Calculated properties

amorphous Si63Mg24La13 oxynitride with 38% N by r2SCAN (remark: a learned potential made the glass) -> formation energy per atom -2.276 eV/atom
amorphous La51Al26Si14Ta9 oxide by r2SCAN (remark: a learned potential made the glass) -> formation energy per atom -3.411 eV/atom